Computed values

DFT-r2SCAN predicts that BiSc6As2S3 (space group C2/m) has an energy above hull of 61 meV/atom, a cohesive energy of 5.11 eV/atom, a states at Fermi level of 0.39 per eV per atom, an unenhanced Sommerfeld coefficient of 11.0 mJ/(mol K²), a density of 4.98 g/cm³ and a formation energy with spin-orbit coupling of -1.685 eV/atom.
DFT-r2SCAN gives Sr3Mg7Zn2 (space group R-3m) an energy above hull of 23 meV/atom, a cohesive energy of 1.80 eV/atom, a states at Fermi level of 0.61 per eV per atom, an unenhanced Sommerfeld coefficient of 17.2 mJ/(mol K²) and a density of 2.82 g/cm³.
r2SCAN+rVV10 gives yttrium nickel telluride (Y5Ni2Te2) (space group Cmcm) an energy above hull of 0.0 meV/atom, a cohesive energy of 4.96 eV/atom, a states at Fermi level of 0.81 per eV per atom, an unenhanced Sommerfeld coefficient of 17.19 mJ/(mol K²), a density of 6.11 g/cm³ and a formation energy with spin-orbit coupling of -0.892 eV/atom.
r2SCAN+rVV10 predicts that K2Po5 (space group C2/m) has an energy above hull of 15 meV/atom, a cohesive energy of 2.54 eV/atom, a states at Fermi level of 0.10 per eV per atom, an unenhanced Sommerfeld coefficient of 1.61 mJ/(mol K²), a density of 6.67 g/cm³ and a formation energy with spin-orbit coupling of -0.473 eV/atom.